Computed values

| compound | symmetry | functional | result |
|---|---|---|---|
| C20H34N2NiO10 | P-1 | r2SCAN+rVV10 | size of the Ni NMR quadrupolar coupling C_Q 20.6 MHz; highest nuclear quadrupole resonance frequency of nickel 10.3 MHz |
| GdMnRbTe3 | Cmcm | r2SCAN+rVV10 | size of the Gd NMR quadrupolar coupling C_Q 168 MHz; highest nuclear quadrupole resonance frequency of gadolinium 84.3 MHz; zz component of the Mn electric-field-gradient tensor in its principal axis system -2.42 ×10²¹ V/m²; η of the EFG at Mn 0.19; size of the Mn NMR quadrupolar coupling C_Q 19.3 MHz; highest nuclear quadrupole resonance frequency of manganese 5.75 MHz |
| Ba2OS | Cmc21 | r2SCAN+rVV10 | size of the S NMR quadrupolar coupling C_Q 2.79 MHz; highest nuclear quadrupole resonance frequency of sulfur 1.48 MHz |
| HfInNb2 | Imm2 | r2SCAN meta-GGA | size of the In NMR quadrupolar coupling C_Q 114 MHz; highest nuclear quadrupole resonance frequency of indium 18.8 MHz |
| orthorhombic CuGeO3 | Pmma | r2SCAN+U | size of the Ge NMR quadrupolar coupling C_Q 19.7 MHz; highest nuclear quadrupole resonance frequency of germanium 3.27 MHz |
| C19H14ClCuN3O | P-1 | r2SCAN+rVV10 | size of the O NMR quadrupolar coupling C_Q 6.98 MHz; highest nuclear quadrupole resonance frequency of oxygen 1.93 MHz; zz component of the Cl electric-field-gradient tensor in its principal axis system 9.63 ×10²¹ V/m²; η of the EFG at Cl 0.91; size of the Cl NMR quadrupolar coupling C_Q 19.0 MHz; highest nuclear quadrupole resonance frequency of chlorine 10.8 MHz |
| Ca2CuGe4Ru3 | P-4m2 | r2SCAN meta-GGA | size of the Cu NMR quadrupolar coupling C_Q 10.1 MHz; highest nuclear quadrupole resonance frequency of copper 5.05 MHz |
| BiNiNpO6 | P-31c | r2SCAN+U | size of the Ni NMR quadrupolar coupling C_Q 3.92 MHz; highest nuclear quadrupole resonance frequency of nickel 1.96 MHz; zz component of the O electric-field-gradient tensor in its principal axis system -4.55 ×10²¹ V/m²; η of the EFG at O 0.61; size of the O NMR quadrupolar coupling C_Q 2.81 MHz; highest nuclear quadrupole resonance frequency of oxygen 0.794 MHz |
| Au5Sb2Sr | Immm | r2SCAN meta-GGA | size of the Sb NMR quadrupolar coupling C_Q 14.7 MHz; highest nuclear quadrupole resonance frequency of antimony 4.19 MHz |
| La2Pd3ScSn4 | P-4m2 | r2SCAN meta-GGA | size of the Sc NMR quadrupolar coupling C_Q 3.74 MHz; highest nuclear quadrupole resonance frequency of scandium 0.802 MHz |
| F11LiOV3 | P21 | r2SCAN+U+rVV10 | size of the O NMR quadrupolar coupling C_Q 1.78 MHz; highest nuclear quadrupole resonance frequency of oxygen 0.504 MHz |
| HfN4NbZr2 | P2/m | r2SCAN meta-GGA | size of the Nb NMR quadrupolar coupling C_Q 7.87 MHz; highest nuclear quadrupole resonance frequency of niobium 1.22 MHz |
| Pd3Au3InAl2 | P-62m | r2SCAN meta-GGA | size of the In NMR quadrupolar coupling C_Q 207 MHz; highest nuclear quadrupole resonance frequency of indium 34.6 MHz; zz component of the Al electric-field-gradient tensor in its principal axis system 2.48 ×10²¹ V/m²; η of the EFG at Al 0.00; size of the Al NMR quadrupolar coupling C_Q 8.78 MHz; highest nuclear quadrupole resonance frequency of aluminum 2.63 MHz |
| SrCaMg2In4 | R-3m | r2SCAN meta-GGA | size of the Ca NMR quadrupolar coupling C_Q 0.727 MHz; highest nuclear quadrupole resonance frequency of calcium 0.156 MHz; zz component of the Mg electric-field-gradient tensor in its principal axis system 1.59 ×10²¹ V/m²; η of the EFG at Mg 0.00; size of the Mg NMR quadrupolar coupling C_Q 7.63 MHz; highest nuclear quadrupole resonance frequency of magnesium 2.29 MHz |
| MgO3V | Cmcm | r2SCAN+U | size of the V NMR quadrupolar coupling C_Q 9.83 MHz; highest nuclear quadrupole resonance frequency of vanadium 2.11 MHz |
| NiCu2Zn | I-4m2 | r2SCAN meta-GGA | size of the Zn NMR quadrupolar coupling C_Q 3.29 MHz; highest nuclear quadrupole resonance frequency of zinc 0.988 MHz |
| NaNiNpS3 | Cmcm | r2SCAN meta-GGA | size of the Ni NMR quadrupolar coupling C_Q 11.7 MHz; highest nuclear quadrupole resonance frequency of nickel 5.96 MHz |
| Ba3CuO9Ta2 | C2/m | r2SCAN+U | size of the Ta NMR quadrupolar coupling C_Q 235 MHz; highest nuclear quadrupole resonance frequency of tantalum 48.5 MHz |
| ordered Ba3SbI1.5Br0.5 | C2/m | r2SCAN+rVV10 | size of the Br NMR quadrupolar coupling C_Q 25.6 MHz; highest nuclear quadrupole resonance frequency of bromine 12.8 MHz |
| MnAsSe | P21/c | r2SCAN meta-GGA | size of the As NMR quadrupolar coupling C_Q 219 MHz; highest nuclear quadrupole resonance frequency of arsenic 110 MHz; zz component of the Se electric-field-gradient tensor in its principal axis system 24.7 ×10²¹ V/m²; η of the EFG at Se 0.15 |
| CsNiPS4 | I4/mcm | r2SCAN+rVV10 | size of the Ni NMR quadrupolar coupling C_Q 75.9 MHz; highest nuclear quadrupole resonance frequency of nickel 37.9 MHz; zz component of the P electric-field-gradient tensor in its principal axis system -0.88 ×10²¹ V/m²; η of the EFG at P 0.00; zz component of the S electric-field-gradient tensor in its principal axis system 15.7 ×10²¹ V/m²; η of the EFG at S 0.72 |
| BiSb3 | R-3m | r2SCAN+rVV10 | size of the Sb NMR quadrupolar coupling C_Q 106 MHz; highest nuclear quadrupole resonance frequency of antimony 29.9 MHz |
| MgSr | C2/m | r2SCAN meta-GGA | size of the Mg NMR quadrupolar coupling C_Q 1.03 MHz; highest nuclear quadrupole resonance frequency of magnesium 0.275 MHz |
| CrGaMo2 | Ama2 | r2SCAN meta-GGA | size of the Ga NMR quadrupolar coupling C_Q 6.15 MHz; highest nuclear quadrupole resonance frequency of gallium 3.10 MHz |